Simulation summary

Ba$_{2}$CaPt$_{7}$B$_{2}$ (C2/m, #12), neutral Pt self-interstitial ($\mathrm{Pt_{i}}$), pure-element reservoirs, 36-atom supercell; DFT (PBEsol); defect formation enthalpy ΔH$_{f}$: 4.05 eV
CsRbMoSe$_{4}$ (P2$_{1}$/m, #11); r2SCAN+rVV10; minimum molybdenum–selenium bond distance d$_{min}$: 2.31 angstrom; minimum rubidium–selenium bond distance d$_{min}$: 3.40 angstrom; minimum cesium–selenium bond distance d$_{min}$: 3.67 angstrom
CsLiTeBr$_{4}$Cl$_{2}$ (C2, #5), at 8 GPa; GLLB-SC (remark: doubtful); electron band mass: 1.30 m0
hexagonal ZrO, applied [0001]–[1$\bar{1}$00] shear of +5.4%; HSE03; calculated band-gap energy: 0.00 eV
Ge$_{2}$Te$_{3}$ (R$\bar{3}$c, #167); HSEsol; net magnetization: 0.00 μ_B/atom
LaFeGe$_{3}$ (I4mm, #107); DFT (r2SCAN); real part of the dielectric constant at a wavelength of 633 nm: 5.4; ε$_{2}$ at 633 nm: 23
MoFeAl$_{2}$ (P4/mmm, #123); r2SCAN + spin-orbit coupling; orbital moment per Mo atom (M ∥ c): -0.009 μ_B
CeCoAl (C2/m, #12); DFT (r2SCAN); absorptive part of the interband relative permittivity at 0.5 eV: 36; absorptive part of the interband relative permittivity at 0.75 eV: 33; absorptive part of the interband relative permittivity at 1 eV: 33; absorptive part of the interband relative permittivity at 1.25 eV: 28; absorptive part of the interband relative permittivity at 1.5 eV: 24; absorptive part of the interband relative permittivity at 2 eV: 21
Cs$_{3}$Mn$_{4}$P$_{12}$O$_{36}$ (Cm, #8); r2SCAN+U; electron DOS mass m$_{de}$: 10 m0; N$_{C}$ (300 K): 7.9e+20 cm^-3; energy of the next same-spin conduction band above the lowest conduction band: 4.00 eV; exchange splitting between the conduction band minima of the two spin channels: 2.46 eV; DOS effective mass m*$_{DOS}$ (holes): 12 m0; valence band effective density of states N$_{v}$ at 300 K: 1.1e+21 cm^-3
Zn$_{2}$SiO$_{4}$ (I$\bar{4}$2m, #121), at 3 GPa; DFT (r2SCAN); calculated direct band gap: 3.889 eV; vs lab value: Zn2SiO4 (willemite, R-3) at ambient pressure: band gap = 5.4 eV
RbCH$_{4}$ (Pnma, #62); r2SCAN+rVV10; solar absorptivity of the opaque material: 34 %; visible transmittance T$_{vis}$ at a film thickness of 10 nm: 97 %; spectral width of the indefinite-permittivity range: 0.54 eV; mean ε2 over 800–2500 nm (interband only, no Drude term): 4.1
Pm-3m YZn(110) on P-4m2 AlInAs2(100) [zincblende (110)]; r2SCAN+rVV10; minimum interfacial distance: 2.72 angstrom; dipole-induced potential shift at the interface: -0.59 eV